Calculated properties

r2SCAN+rVV10 gives Ce4FeBi2 intermetallic [I4/mmm] a net moment of 0.49 μB per atom.
r2SCAN+rVV10 predicts that VP [P63/mmc] has a net moment of 0.00 μB per atom.